Calculated properties

We ran r2SCAN on tetragonal LaCoPdGe2 [I-4m2] and found that its lanthanum 5d density of states at the Fermi energy per eV per lanthanum atom is 0.54, its lanthanum 4f density of states at the Fermi energy per eV per lanthanum atom is 0.065, its cobalt 3d density of states at the Fermi energy per eV per cobalt atom is 0.52, its palladium 4d density of states at the Fermi energy per eV per palladium atom is 0.18, its germanium 4s density of states at the Fermi energy per eV per germanium atom is 0.031 and its germanium 4p density of states at the Fermi energy per eV per germanium atom is 0.23.
When TiY on amorphous Al2O3 is calculated with r²SCAN with HSE06 band edges (remark: a learned potential made the glass; doubtful), the ΦBp is 4.94 eV.